According to PBE, omega-columbium (space group P6/mmm) has a unit cell volume (3 atoms) of 55.71 Å³. At the PBEsol level, Sn2Ge2SeTe3 (space group P-1) shows a volume of the unit cell (8 atoms) of 217.1 Å³ and a volume per atom of 27.13 Å³. According to PET-OMat-S (machine-learned potential), Co2CuSn4 (space group C2/m) has a unit-cell volume of 292.9 Å³ and a number of formula units Z of 2. At the r2SCAN+rVV10 level, CsNb6Te8 (space group P-3) shows a unit cell volume of 379.8 Å³ and a number of formula units Z of 1. According to r2SCAN+rVV10, Pb2Cu10O4(SeO3)4Cl7 (space group Cm) has a volume of the conventional unit cell of 1342 Å³ and a number of formula units Z of 2. According to r2SCAN+rVV10, VSn2PtS8 (space group P-3m1) has a volume of the unit cell of 249.1 Å³ and a number of formula units Z of 1. At the r2SCAN+rVV10 level, KHf2(AsO4)3 (space group R-3c) shows a unit-cell volume (hexagonal axes, 108 atoms) of 1730 Å³. According to SCAN, PtIrNi2Si2 (space group P3m1) has a unit cell volume (6 atoms) of 77.06 Å³ and a volume per atom of 12.84 Å³. According to PBEsol, In5Ga2AlN8 (space group P3m1) has a unit cell volume of 220.9 Å³ and a number of formula units Z of 1. At the MACE-MPA-0 (machine-learned potential) level, metacinnabar (mercury(II) sulfide) shows a cell volume (Z = 4) of 217.1 Å³. At the HSE06 level, Ni2PdS4 (space group Cmmm) shows a conventional cell volume of 217.3 Å³ and a number of atoms in the cell of 14. According to r2SCAN+rVV10, cubic hafnium molybdate (space group P213) has a cell volume V of 761.2 Å³, a number of atoms in the cell of 44 and a volume per atom of 17.30 Å³.